## rhombohedral RbBrCl2 in R-3m
PET-MAD-S 1.6 (machine-learned potential) results
cell volume (hexagonal axes, 12 atoms): 370.9 Å³

## orthorhombic Y4CoSn8 in Pmm2
r2SCAN results
unit cell volume (Z = 1): 324.6 Å³

## orthorhombic AlPN2 in Pmma
rev-vdW-DF2 results
cell volume: 94.63 Å³
number of atoms in the cell: 8

## orthorhombic Ga2Te5 in Cmc21
HSE06+D3 results
volume of the unit cell: 915.7 Å³
number of atoms in the cell: 28